{"formula": "Hf2Ni2P3", "sg": "C2/m", "xc": "r²SCAN", "resistivity times mean free path along worst axis [×10⁻¹⁶ Ω m²]": 27.0}
{"formula": "MgBi2O4", "sg": "C2/m", "case": "substitutional Se impurity at the O site (next to 1 Bi and 2 Mg), 1 of 16 replaced", "xc": "LDA", "calculated widest gap near the Fermi level [eV]": 1.543, "calculated gap between filled and empty levels [eV]": 1.543}